Computed values

SrIrPtSnSi [P4/nmm] by r²SCAN => shear modulus 60 GPa, Young modulus 155 GPa
Ga2AlN3 [P3m1], (11-20) surface, 9.5 Å film by PBE => surface energy γ 1.87 J m⁻²
Ba2NCl [R-3m] by PBEsol => lowest Γ-point phonon frequency excluding acoustic modes (imaginary reported as negative) 67.16 1/cm
UMnSiN [P4/nmm] by r²SCAN+rVV10 => magnetic moment 1.04 Bohr magnetons per atom
Rh2Pd2Be3Al [P4/mmm] by PBEsol => ω_log 25.2 meV, λ⟨ω²⟩ 164 meV²
MoSiP [P4/nmm] by r²SCAN => magnetic moment 0.00 Bohr magnetons per atom
BaGaGeH [P3m1] by revPBE => calculated minimum direct band gap 0.332 eV
H2NiO2 [P-3m1], 2D sheet, 2 layers thick by rev-vdW-DF2 => cleavage energy 0.55 J m⁻²
Na2Mn(SO4)F2 [P2_1/m] by r²SCAN => largest local moment 4.20 μB, magnetization 0.00 T, energy of the lowest non-ferromagnetic order relative to the ferromagnetic state -4 meV per magnetic atom
antifluorite Na2S by PBEsol => bulk elastic modulus 30 GPa [experiment: bulk modulus = 49.4 GPa (antifluorite)]
CaMgN [R3m] by r²SCAN => magnetic moment 0.00 Bohr magnetons per atom
ScMg7 [Im-3m] by r²SCAN => calculated bandgap 0.00 eV
PNbS4 [I-4], (001) in-plane biaxial strain of +2%, no out-of-plane cell relaxation by PBEsol => lowest Γ-point phonon frequency excluding acoustic modes (imaginary reported as negative) 95.04 1/cm
BiMn2O5 [Pbam] by r²SCAN+U => largest local moment 3.32 μB
B3 BeSe by PET-OMAD-S+D3(BJ) (machine-learned potential) => V/N 16.3 A^3/atom
wurtz-stannite Cu2CdSiS4 by r²SCAN+rVV10 => density 4.35 g/cm^3, energy relative to competing phases -16 meV per atom, cohesive energy per atom 3.98 eV atom⁻¹ [experiment: density = 4.27 g/cm³ (orthorhombic, X-ray density)]